DFT results

At the r2SCAN+rVV10 level, LaTeBr (space group Pnma) shows an electron density-of-states effective mass of 0.56 m_0, a N_c at room temperature of 1e+19 cm⁻³, an energy of the next conduction band above the lowest one of 0.68 eV, a hole effective mass of 0.70 m_0, a m_dh* of 0.83 m_0 and a N_v at room temperature of 1.9e+19 cm⁻³.

According to r2SCAN, BaZnPuO5 (space group C2/c) has an electron density-of-states effective mass of 7.1 m_0, a N_c at room temperature of 4.8e+20 cm⁻³, a spacing of the two lowest conduction bands in the spin channel of the CBM of 0.00 eV, a hole effective mass of 17 m_0, a m_dh* of 10 m_0 and a N_v at room temperature of 8.5e+20 cm⁻³.

According to r2SCAN+U+rVV10, Li2MnBr6 (space group P-31m) has an electron density-of-states effective mass of 4.6 m_0, a N_c at room temperature of 2.5e+20 cm⁻³, a spacing of the two lowest conduction bands in the spin channel of the CBM of 0.00 eV, a separation between E_c↑ and E_c↓ of 2.25 eV, a hole effective mass of 1.9 m_0 and a m_dh* of 2.9 m_0.

According to r2SCAN+U, CaNi2O4 (space group C2/m) has an electron density-of-states effective mass of 2.2 m_0, a N_c at room temperature of 8.1e+19 cm⁻³, a spacing of the two lowest conduction bands in the spin channel of the CBM of 0.05 eV, a separation between E_c↑ and E_c↓ of 1.48 eV, a hole effective mass of 1.7 m_0 and a m_dh* of 1.9 m_0.

At the r2SCAN level, LiBaGaF6 (space group P312) shows an electron density-of-states effective mass of 0.57 m_0, a N_c at room temperature of 1.1e+19 cm⁻³, an energy of the next conduction band above the lowest one of 2.05 eV, a hole effective mass of 5.7 m_0, a m_dh* of 18 m_0 and a N_v at room temperature of 2e+21 cm⁻³.

At the r2SCAN+U level, MgCrAs2O7 (space group P21/c) shows an electron density-of-states effective mass of 0.46 m_0, a N_c at room temperature of 7.8e+18 cm⁻³, a spacing of the two lowest conduction bands in the spin channel of the CBM of 0.83 eV, a hole effective mass of 38 m_0, a m_dh* of 18 m_0 and a N_v at room temperature of 1.8e+21 cm⁻³.

According to r2SCAN+rVV10, Cs3SrSn2Cl9 (space group P-3m1) has an electron density-of-states effective mass of 0.61 m_0, a N_c at room temperature of 1.2e+19 cm⁻³, an energy of the next conduction band above the lowest one of 0.08 eV, a hole effective mass of 0.52 m_0, a m_dh* of 0.49 m_0 and a N_v at room temperature of 8.5e+18 cm⁻³.

At the r2SCAN+rVV10 level, C4H9O3ReS (space group P212121) shows an electron density-of-states effective mass of 12 m_0, a N_c at room temperature of 1.1e+21 cm⁻³, an energy of the next conduction band above the lowest one of 0.00 eV, a hole effective mass of 5.8 m_0, a m_dh* of 8.5 m_0 and a N_v at room temperature of 6.2e+20 cm⁻³.

At the r2SCAN level, Sr3GaN3 (space group R3m) shows an electron density-of-states effective mass of 0.28 m_0, a N_c at room temperature of 3.7e+18 cm⁻³, an energy of the next conduction band above the lowest one of 2.41 eV, a hole effective mass of 5.5 m_0, a m_dh* of 11 m_0 and a N_v at room temperature of 9.1e+20 cm⁻³.

At the r2SCAN+rVV10 level, Cs6Dy21S34Cl (space group C2/m) shows an electron density-of-states effective mass of 1.5 m_0, a N_c at room temperature of 4.7e+19 cm⁻³, an energy of the next conduction band above the lowest one of 0.04 eV, a hole effective mass of 2.8 m_0, a m_dh* of 3.8 m_0 and a N_v at room temperature of 1.8e+20 cm⁻³.

According to r2SCAN, BaTiO3 (space group C2221) has an electron density-of-states effective mass of 0.87 m_0, a N_c at room temperature of 2.1e+19 cm⁻³, an energy of the next conduction band above the lowest one of 0.16 eV, a hole effective mass of 2.6 m_0, a m_dh* of 2.3 m_0 and a N_v at room temperature of 8.9e+19 cm⁻³.

At the r2SCAN+U level, maricite NaNiPO4 (space group Pnma) shows an electron density-of-states effective mass of 13 m_0, a N_c at room temperature of 1.2e+21 cm⁻³, a spacing of the two lowest conduction bands in the spin channel of the CBM of 0.00 eV, a hole effective mass of 3.9 m_0, a m_dh* of 7.2 m_0 and a N_v at room temperature of 4.9e+20 cm⁻³.